{"compound": "Ti6C2N", "space_group": "P42/mnm", "method": "r2SCAN, from the Fermi surface", "average Drude plasma frequency [eV]": 3.55}